Simulation summary

r²SCAN run on cadmium thiogallate (CdGa2S4) finished: crystal density = 3.95 g/cc, decomposition energy ΔEd (compound minus competing phases) = -30 meV atom⁻¹, E_coh = 3.50 eV/atom [expt.: density 4.03 g/cm³ (defect chalcopyrite)]
GGA-PBE run on Y3AlO6 [#36] finished: crystal density = 4.87 g/cc, E_coh = 6.90 eV/atom